formula, symmetry, method, result
IrPdSbO₆, "P-31c, No. 163", r²SCAN, volume of the unit cell (Z = 2) 208.3 Å³; volume per atom 11.57 Å³
Cu2ZnSnSe4, Fmm2, PET-OMat-S (machine-learned potential), volume of the unit cell 763.7 Å³; number of formula units Z 4
RbLiSnBr₆ (rubidium lithium tin bromide), "P312, No. 149", AM05, volume of the unit cell (Z = 1) 332.5 Å³
SnMnAgTlI₆, "R3, No. 146", DFT-LDA, volume of the unit cell (hexagonal axes) 991.4 Å³; number of formula units Z 3; volume per atom 33.05 Å³
BaZnOTe, Cmcm, r²SCAN, volume of the unit cell (16 atoms) 378.8 Å³
GaSi₂₂O₄₈As, "C2, No. 5", r²SCAN, volume of the unit cell 1824 Å³; number of formula units Z 2; volume per atom 12.67 Å³
antiperovskite tetrairon nitride, -, revTPSS, volume of the unit cell 52.75 Å³; number of atoms in the cell 5
Al₂AsP, "R3m, No. 160", PET-OMat-S (machine-learned potential), volume of the unit cell (hexagonal axes) 265.9 Å³; number of formula units Z 3